Computed values

With r2SCAN, we obtain for Cs₅Pt₄In (I-4) a conventional cell volume of 776.8 Å³ and a number of formula units Z of 2.
Calculations on Cd₄SeTe₃ (P3m1) with SevenNet-l3i5 (machine-learned potential) yield a conventional cell volume of 278.7 Å³, a number of formula units Z of 1 and a volume per atom of 34.83 Å³.
With PET-OMat-S (machine-learned potential), we obtain for Cu6InSn (Pmm2) a conventional cell volume (8 atoms) of 123.1 Å³.
Calculations on rhenium hexafluoride (R-3) with r²SCAN+D3(BJ) yield a conventional cell volume (hexagonal axes, Z = 3) of 294.1 Å³.
With r²SCAN+rVV10, we obtain for Cs₂PoSe₃ (Cm) a conventional cell volume of 500.6 Å³ and a number of formula units Z of 2.
With SOGGA, we obtain for Ba₂SrIn₂P₄ (C2/m) a conventional cell volume of 481.5 Å³, a number of atoms in the cell of 18 and a volume per atom of 26.75 Å³.
Calculations on Hg3STe2 (P1) with PBEsol yield a conventional cell volume of 335.3 Å³, a number of atoms in the cell of 12 and a volume per atom of 27.94 Å³.
Calculations on HfZrO4 (R-3m) with PBEsol yield a conventional cell volume (hexagonal axes, 18 atoms) of 192.1 Å³.
With PET-OMAD-S+D3(BJ) (machine-learned potential), we obtain for TiPtSi (F-43m) a conventional cell volume of 193.7 Å³ and a number of atoms in the cell of 12.
Calculations on InSe (Pnnm) with MACE-MPA-0 (machine-learned potential) (remark: doubtful: it relaxed to a cell whose proportions differ from the given one's by over 8%) yield a conventional cell volume (Z = 4) of 230.0 Å³ and a volume per atom of 28.75 Å³.
With PBE, we obtain for HfZr₂Nb₂N₅ (R3m) a conventional cell volume (hexagonal axes, Z = 3) of 345.0 Å³.
With PBEsol, we obtain for Ga₃BSb₄ (R3m) a conventional cell volume (hexagonal axes, 24 atoms) of 619.6 Å³.
With HSE06, we obtain for Pt₂Ni₂Ru₃Rh (I4mm) a conventional cell volume (Z = 2) of 209.6 Å³.
With HSE06, we obtain for Mg₃PtPd₂ (P4/mmm) a conventional cell volume of 94.05 Å³ and a number of atoms in the cell of 6.
With PET-OMat-S (machine-learned potential), we obtain for CoNiSi₂ (P2₁) a conventional cell volume of 88.68 Å³ and a number of atoms in the cell of 8.
With HSE06, we obtain for silica (Ama2) a conventional cell volume (24 atoms) of 372.5 Å³ and a volume per atom of 15.52 Å³.